When the thallium manganese tin fluoride Tl₂MnSnF₆ (R-3) is calculated with r2SCAN + SOC, the magnetocrystalline anisotropy K is 0.024 MJ/m³ and the magnetic anisotropy energy (MAE) is 0.026 meV per magnetic atom.
When the thallium tin bromide TlSn₂Br₅ (I4/mcm) is calculated with r2SCAN+rVV10, the shear modulus is 11.1 GPa, the Young modulus is 27.9 GPa, the Poisson's coefficient ν is 0.25, the mass per unit volume is 5.71 g/cm3, the bulk modulus is 18.8 GPa and the elastic anisotropy index Aᵁ is 0.26.
When the strontium silver phosphide Sr₂Ag₆P₅ (I4/mmm) is calculated with r2SCAN meta-GGA, the 4d-projected electron count per Ag site in the occupied bands is 9.8, the occupied Ag 4d band centre relative to EF is -5.09 eV, the 3p-projected electron count per P site in the occupied bands is 4.2 and the occupied P 3p band centre relative to EF is -3.82 eV.
We ran r2SCAN+rVV10 on Au2SnBi (Pmmn) and found that its average Bader volume per Au atom is 23.4 Å^3, its average Bader volume per Sn atom is 21.6 Å^3 and its average Bader volume per Bi atom is 27.2 Å^3.
We ran r2SCAN meta-GGA on AgAs3S5 (C2/m) and found that its band center ε_3p − E_VBM of occupied S states is -3.31 eV.
We ran r2SCAN+U on the strontium iron ruthenium oxide Sr₄FeRuO₈ (Cmmm) (remark: without LO-TO splitting) and found that its highest-frequency Γ mode without LO–TO splitting is 779 cm-1.
When SrPrCuSe3 (Pnma) is calculated with r2SCAN+rVV10, the mass per unit volume is 5.70 g/cm3 and the formation energy with respect to competing phases is -11 meV/atom.
When intermetallic SrCu₉Ga₄ (I4/mcm) is calculated with r2SCAN meta-GGA, the zz component of the Ga electric-field-gradient tensor in its principal axis system is -4.31 ×10²¹ V/m², the ηQ(Ga) is 0.11, the Ga NQCC (absolute value) is 17.8 MHz and the frequency of the uppermost Ga NQR line is 8.93 MHz.